DFT results

1. VCrMnIr (F-43m, No. 216): r²SCAN d<sub>NN</sub>(Cr–Mn) 2.61 Å, d<sub>NN</sub>(V–Cr) 2.61 Å, d<sub>NN</sub>(V–Ir) 2.61 Å
2. PdGe<sub>2</sub> (Cmce, No. 64): r²SCAN density of states at the Fermi level 0.34 per eV per atom
3. C<sub>32</sub>H<sub>28</sub>CuN<sub>4</sub>O<sub>8</sub> (P-1, No. 2): r2SCAN+rVV10 VB1–VB2 splitting in the spin channel of the VBM 0.08 eV, splitting between the highest spin-up and highest spin-down valence states 0.10 eV
4. Sc<sub>4</sub>Ti<sub>3</sub>N<sub>7</sub> (R-3, No. 148): r²SCAN calculated density 4.80 g cm⁻³, decomposition energy (negative if stable) 3 meV atom⁻¹, E<sub>coh</sub> per atom 6.62 eV per atom, DOS at E<sub>F</sub> 0.30 per eV per atom
5. NiPtGa (Pnma, No. 62): r²SCAN volume-normalised absorption cross-section of a small spherical particle in water over 400–700 nm 18 μm²/μm³, volume-normalised absorption cross-section of a small spherical particle in water over 700–1350 nm 4.0 μm²/μm³
6. Si<sub>2</sub>S<sub>3</sub>Se (P1, No. 1): BEEF-vdW V/N 29.2 Å3/atom
7. NiSn<sub>3</sub>F<sub>9</sub> (Cc, No. 9): r2SCAN+U shifted to the HSE06 gap long-wavelength limit of the optical refractive index n<sub>∞</sub> 1.89, optical dielectric constant 3.56, double refraction at long wavelengths 0.295, double refraction for 589 nm light 1.760, direct absorption onset at α = 1 μm⁻¹ 1.62 eV
8. K<sub>5</sub>Ti<sub>3</sub>F<sub>14</sub> (P4/mnc, No. 128): HSE largest magnitude of the magnetisation integrated over one Ti-centred atomic sphere 0.72 Bohr magnetons
9. HfCl<sub>4</sub> (I-42m, No. 121): r2SCAN+D3(BJ) lowest zone-center optical phonon frequency (negative if imaginary) 63.65 1/cm
10. V<sub>2</sub>CoPd (P4/mmm, No. 123): SevenNet-l3i5 (machine-learned potential) VRH shear modulus G 49.31 GPa, E<sub>VRH</sub> 136.4 GPa, elastic constant C<sub>11</sub> 260.4 GPa, elastic constant C<sub>12</sub> 123.6 GPa, elastic constant C<sub>13</sub> 172.1 GPa, elastic constant C<sub>33</sub> 329.9 GPa
11. Ca<sub>2</sub>Pb (Pnma, No. 62), In-on-Pb substitution (In<sub>Pb</sub>): DD-RSH-CAM (0/−) thermodynamic transition level above the valence band edge 0.00 eV, (0/−) thermodynamic transition level below the conduction band edge 0.27 eV
12. Na<sub>2</sub>PaPuSe<sub>4</sub> (P2/m, No. 10): r2SCAN+rVV10 d<sub>NN</sub>(Pa–Se) 2.89 Å, d<sub>NN</sub>(Pu–Se) 2.95 Å, d<sub>NN</sub>(Na–Se) 2.98 Å
13. SnGe<sub>2</sub>As<sub>3</sub> (C2/m, No. 12): r2SCAN+rVV10 bulk modulus B<sub>0</sub> 33 GPa
14. SrGeO3 (P-1), Al on Ge's site, site 2i at 0.24 0.2 0.86: r2SCAN with HSE06 band edges full width at half maximum of the emission band at 300 K for electron capture at charge 0 0.73 eV
15. CdZnSi<sub>2</sub>P<sub>4</sub> (I-4, No. 82): r2SCAN+SOC undoped Seebeck coefficient at 900 K -282 μV K⁻¹
16. YRhGa (Pnma): r²SCAN Fermi-level DOS projected onto Y 4d orbitals (per eV per Y atom) 0.73, Fermi-level DOS projected onto Rh 4d orbitals (per eV per Rh atom) 0.41, Fermi-level DOS projected onto Ga 4s orbitals (per eV per Ga atom) 0.023, Fermi-level DOS projected onto Ga 4p orbitals (per eV per Ga atom) 0.70
17. alpha-cristobalite SiO<sub>2</sub>, (1 0 1) face, 8.2 Å slab: WC E<sub>vac</sub> − E<sub>VBM</sub> 8.51 eV; vs observed: SiO2 (amorphous): surface ionisation energy = 9.4 eV
18. Ba<sub>2</sub>IrBiN (P4/mmm, No. 123): r2SCAN+rVV10 unscreened intraband plasma energy 4.13 eV, lowest bare plasma energy over all polarisations 1.44 eV, lowest plasmon energy 7.79 eV, solar absorptance α<sub>s</sub> (opaque) 51 %, spectral width of the hyperbolic regime 0.64 eV
19. Pb<sub>3</sub>Sn<sub>2</sub>Se<sub>2</sub>Te<sub>3</sub> (C2/m, No. 12), (1 1 0) face, 8.3 Å slab: LDA E<sub>vac</sub> − E<sub>VBM</sub> 4.84 eV
20. Mg<sub>2</sub>Sn<sub>2</sub>As<sub>3</sub>P (C2, No. 5): G0W0 from r2SCAN (with r2SCAN's spin-orbit coupling added) theoretical direct bandgap E<sub>g</sub>,dir (G0W0 with SOC) 1.62 eV, theoretical offset of the smallest direct gap above the band gap in G0W0 with SOC 0.00 eV
21. NpP2ClO8 (C2/m): r²SCAN electron effective mass along a 8.1 m0, m<sub>e</sub>* along b 22 m0
22. Co<sub>3</sub>Ga (Fm-3m, No. 225), double counting: fixed, bands: pbesol, kelvin: 600: PBEsol+DMFT at 600 K with a fixed double counting magnetic-ion contribution to the states at the poorer edge of the DMFT gap (0 if there is no gap or a wide band sets it) 0.00 %
23. Zr<sub>4</sub>AsP<sub>3</sub> (Pm-3m, No. 221): r²SCAN (remark: without LO-TO splitting) highest optical phonon frequency at Γ 317 1/cm
24. SnSiC<sub>4</sub>P<sub>8</sub> (P-43m, No. 215): GGA-PBEsol ΔH<sub>f</sub> 1.49 eV per atom
25. MnPd4Au3 (I4/mmm): r²SCAN d ln μ/d ln V of the magnetic moment μ 0.07, bulk modulus 162 GPa
26. MgCdO<sub>2</sub> (Cm, No. 8), Cl-on-O substitution (Cl<sub>O</sub>), crystallographic site 2a located at 0.31, 0, 0.46: HSE (+/0) thermodynamic transition level above the valence band edge 2.36 eV, (+/0) thermodynamic transition level below the conduction band edge 0.06 eV
27. Y6Au5Ga (Immm): r²SCAN density of states at the Fermi level 0.51 per eV per atom
28. C<sub>16</sub>H<sub>20</sub>CuMo<sub>6</sub>N<sub>6</sub>O<sub>22</sub> (P-1, No. 2): HSE theoretical monolayer energy gap 3.54 eV
29. Sn<sub>2</sub>SiS<sub>4</sub> (P2<sub>1</sub>/c, No. 14), Mössbauer signal from 119Sn nuclei: r2SCAN+rVV10 ⟨δ⟩ relative to CaSnO<sub>3</sub> or SnO<sub>2</sub> 3.63 mm/s
30. B1 MgO, N–N complex (N<sub>O</sub>–N<sub>O</sub>): r²SCAN (remark: N_O–N_O(+4) may not be converged) (4+/3+) thermodynamic transition level above the valence band edge -0.44 eV
31. Hf<sub>3</sub>IrSi<sub>3</sub> (C2/m, No. 12): r²SCAN mean Hf Bader volume 14.4 Å³, mean Ir Bader volume 21.5 Å³, mean Si Bader volume 17.1 Å³
32. K<sub>2</sub>CdI<sub>2</sub>Br<sub>2</sub> (Ama2, No. 40): r2SCAN+rVV10 splitting of the top two valence bands 0.00 eV